Calculated properties

crystal & symmetry & functional & vibrational free energy (50 K) [meV/atom] & vibrational free energy (100 K) [meV/atom] & vibrational free energy (200 K) [meV/atom] & vibrational free energy (298 K) [meV/atom] & vibrational free energy (600 K) [meV/atom] & vibrational free energy (1000 K) [meV/atom] \\
\hline
Fe3AlSi2 & P4/mmm, #123 & DFT-r2SCAN & 56 & 56 & 48 & 33 & -53 & -225 \\
Bi2ZnCoO6 & R3 & r2SCAN+U & 56 & 54 & 42 & 23 & -75 & -262 \\
In2IrO6 & Pnnm, #58 & DFT-r2SCAN & 65 & 64 & 53 & 36 & -54 & -229 \\
KEr(SO4)2 (potassium erbium double sulfate) & P21/c, #14 & DFT-r2SCAN & 89 & 87 & 77 & 60 & -24 & -186 \\
beta-Mg3As2 & P-3m1 & DFT-r2SCAN & 34 & 31 & 14 & -13 & -140 & -367 \\